Task: estimate the PBEsol result for RuGe in C2/m (-1% uniaxial strain along [001]).
Answer: longest Ru–neighbour distance in the first coordination sphere 2.959 Å